Calculated properties

According to DFT (r2SCAN), Cr2Ni9Sb in P4/mmm has a lightness in the CIE L*a*b* color space of 84, a CIE a* of -1, a CIELAB b* of 4 and a CIELAB chroma of 4.